Computed values

According to PBEsol + spin-orbit coupling, Y2CuAuAl6 (P4mm) has a ρ (I ∥ a) at 300 K of 14 micro-ohm cm and a c-axis resistivity at 300 K of 33 micro-ohm cm.
At the r2SCAN level, Y3Ag4Ge4 (Immm) shows a ρ (I ∥ a) at 300 K of 21 micro-ohm cm, a 300 K resistivity in the b direction of 37 micro-ohm cm and a c-axis resistivity at 300 K of 64 micro-ohm cm.
At the r2SCAN level, Y2Au (Pnma) shows a ρ (I ∥ a) at 300 K of 92 micro-ohm cm, a 300 K resistivity in the b direction of 83 micro-ohm cm and a c-axis resistivity at 300 K of 120 micro-ohm cm.